{"compound": "Zr3MoIr2", "space_group": "Cmmm", "method": "HSE06", "lowest ω_opt(Γ) (< 0 if imaginary) [1/cm]": 102.9}
{"compound": "cooperite (platinum(II) sulfide)", "system": "-1.5% uniaxial deformation along [100], cell otherwise fixed", "method": "GFN1-xTB (tight binding)", "lowest ω_opt(Γ) (< 0 if imaginary) [1/cm]": 75.96}
{"compound": "cubic HfNH", "space_group": "F-43m, No. 216", "method": "r2SCAN", "lowest ω_opt(Γ) (< 0 if imaginary) [1/cm]": 377.8}
{"compound": "Zr2Se3Te", "space_group": "P3m1", "system": "on the lattice of Pt2Se3Te", "method": "r²SCAN+D3(BJ)", "lowest ω_opt(Γ) (< 0 if imaginary) [1/cm]": 69.05}
{"compound": "cubic PtGaGe", "space_group": "F-43m, No. 216", "method": "LDA", "lowest ω_opt(Γ) (< 0 if imaginary) [1/cm]": 167.2}
{"compound": "orthorhombic Ga2B3As3Sb2", "space_group": "Imm2, No. 44", "method": "PET-MAD-S 1.6 (machine-learned potential)", "lowest ω_opt(Γ) (< 0 if imaginary) [1/cm]": 65.08}
{"compound": "Nb2B", "space_group": "R3m", "system": "on the lattice of Zr2B", "method": "SevenNet-l3i5 (machine-learned potential)", "lowest ω_opt(Γ) (< 0 if imaginary) [1/cm]": 48.71}
{"compound": "Ga4Al3N7", "space_group": "R3m", "method": "PET-OMAD-S (machine-learned potential)", "lowest ω_opt(Γ) (< 0 if imaginary) [1/cm]": 71.38, "average lattice thermal conductivity at 300 K [W/(m·K)]": 102.9, "lattice thermal conductivity perpendicular to the c axis at 300 K [W/(m·K)]": 122.2, "c-axis κ_lat at 300 K [W/(m·K)]": 64.17, "isotopically pure lattice thermal conductivity κ_pure at 300 K, averaged over x, y and z [W/(m·K)]": 112.8}
{"compound": "ZrGeSeTe3", "space_group": "Cmc21", "method": "PET-MAD-S 1.6+D3(BJ) (machine-learned potential)", "lowest ω_opt(Γ) (< 0 if imaginary) [1/cm]": 42.69}
{"compound": "orthorhombic Rb2PdTeSe", "space_group": "Imm2, No. 44", "method": "PBEsol", "lowest ω_opt(Γ) (< 0 if imaginary) [1/cm]": 48.63, "⟨ε∞⟩": 7.044, "long-wavelength refractive index n∞ averaged over polarisation directions": 2.654}
{"compound": "Mo2GaC MAX phase", "space_group": "P63/mmc", "system": "+2% biaxial strain in the (0001) plane, other dimensions held", "method": "HSE06", "lowest ω_opt(Γ) (< 0 if imaginary) [1/cm]": 77.21}
{"compound": "tetragonal BaFe2C2", "space_group": "I4/mmm, No. 139", "system": "under biaxial strain of +1.5% in the (001) plane", "method": "HSE06", "lowest ω_opt(Γ) (< 0 if imaginary) [1/cm]": 85.99}
{"compound": "monoclinic CsNa2Sc3Se6", "space_group": "Cm, No. 8", "method": "PBEsol", "lowest ω_opt(Γ) (< 0 if imaginary) [1/cm]": 65.72, "⟨ε∞⟩": 7.196, "long-wavelength refractive index n∞ averaged over polarisation directions": 2.683}
{"compound": "monoclinic MoO2I2", "space_group": "C2/c, No. 15", "system": "under 2 GPa", "method": "r²SCAN+rVV10", "lowest ω_opt(Γ) (< 0 if imaginary) [1/cm]": 43.54}
{"compound": "rhombohedral CrB3", "space_group": "R-3m, No. 166", "system": "in the ReB3 lattice", "method": "PBEsol", "lowest ω_opt(Γ) (< 0 if imaginary) [1/cm]": 190.6}
{"compound": "trigonal Cs3F2I", "space_group": "P-3m1, No. 164", "method": "r2SCAN", "lowest ω_opt(Γ) (< 0 if imaginary) [1/cm]": 39.63}